Simulation summary

1. ReMoPSb3 (space group Cm): MACE-MPA-0 (machine-learned potential) conventional cell volume 232.2 Å³, number of formula units Z 2
2. LiCaN (space group Pnma): DFT (r2SCAN) conventional cell volume 169.7 Å³, number of atoms in the cell 12
3. VCoPt3 (space group C2/c): DFT (r2SCAN) conventional cell volume 282.8 Å³, number of formula units Z 4
4. spinel FeCr2S4 (space group Fd-3m): revPBE+D3 (remark: D3 may have made this false) conventional cell volume 968.2 Å³, number of atoms in the cell 56
5. HfSeHBr (space group R3m): vdW-DF2 conventional cell volume (hexagonal axes) 249.3 Å³, number of atoms in the cell 12
6. K2MnSe2 (space group Ibam): DFT (r2SCAN) conventional cell volume 601.0 Å³, number of formula units Z 4
7. Cd4P2I3 (space group Pbca): revPBE conventional cell volume 2277 Å³, number of atoms in the cell 72
8. W6Mo5Fe (space group P-1): DFT (r2SCAN) conventional cell volume 186.5 Å³, number of atoms in the cell 12, volume per atom 15.54 Å³
9. mercury (space group P6/mmm): DFT (r2SCAN) conventional cell volume 81.18 Å³, number of atoms in the cell 3
10. ScCu2N2Cl (space group P-6m2): DFT (r2SCAN) conventional cell volume 77.16 Å³, number of formula units Z 1, volume per atom 12.86 Å³
11. B2 YIr: vdW-DF2 conventional cell volume (2 atoms) 43.52 Å³, volume per atom 21.76 Å³
12. Ga5N4As (space group R3m): DFT (r2SCAN) conventional cell volume (hexagonal axes, 30 atoms) 399.8 Å³, volume per atom 13.33 Å³
13. cubic Laves phase SrPd2 (space group Fd-3m): DFT (r2SCAN) conventional cell volume (Z = 8) 485.0 Å³
14. Bi7O5F11 (space group C2): AM05 conventional cell volume (Z = 2) 694.1 Å³
15. YScBN3 (space group C2/m): DFT-PBE conventional cell volume (24 atoms) 265.3 Å³
16. 1T-platinum diselenide: DFT (LDA) conventional cell volume (3 atoms) 57.50 Å³
17. KAgAuBr6 (space group P1): r²SCAN+rVV10 conventional cell volume 292.0 Å³, number of formula units Z 1
18. TiTaNbAl5 (space group P4/mmm): PET-OMat-S (machine-learned potential) conventional cell volume 131.6 Å³, number of atoms in the cell 8
19. HgBiSb (space group Cm): DFT-PBEsol conventional cell volume 346.1 Å³, number of atoms in the cell 12, volume per atom 28.84 Å³
20. Tl4MoO5 (space group Cc): DFT (r2SCAN) conventional cell volume (Z = 4) 938.8 Å³
21. Ge(NH2)2 (space group Cmc2_1): r²SCAN+rVV10 conventional cell volume 263.2 Å³, number of atoms in the cell 28, volume per atom 9.400 Å³
22. Zr6Ta3Ir2Rh (space group Cmmm): PET-OMAD-S (machine-learned potential) conventional cell volume 441.9 Å³, number of formula units Z 2
23. ZnHfO3 (space group R-3): MACE-MPA-0 (machine-learned potential) conventional cell volume (hexagonal axes) 356.6 Å³, number of formula units Z 6, volume per atom 11.89 Å³
24. NbMo2O6 (space group P4_2/mnm): DFT (r2SCAN) conventional cell volume (18 atoms) 207.0 Å³, volume per atom 11.50 Å³
25. bcc beryllium: PET-OMAD-S (machine-learned potential) conventional cell volume (2 atoms) 15.57 Å³
26. Cu3Au-type TiZn3: DFT (LDA) conventional cell volume (4 atoms) 54.11 Å³, volume per atom 13.53 Å³
27. NbTcP (space group Pnma): DFT (r2SCAN) conventional cell volume (12 atoms) 173.4 Å³
28. Mn2NiZn (space group Fm-3m): DFT (r2SCAN) conventional cell volume (16 atoms) 210.4 Å³
29. Ni3(O2)4 (space group R-3): DFT (r2SCAN) conventional cell volume (hexagonal axes) 301.6 Å³, number of formula units Z 3, volume per atom 9.140 Å³
30. Ba2Sr2PbGeS8 (space group Pm): DFT (r2SCAN) conventional cell volume (Z = 1) 394.4 Å³, volume per atom 28.17 Å³
31. CaRuAl2 (space group P4/mmm): SCAN conventional cell volume 71.74 Å³, number of formula units Z 1
32. Sn2SSe3 (space group Pmn2_1): r²SCAN+D3(BJ) conventional cell volume 306.6 Å³, number of formula units Z 2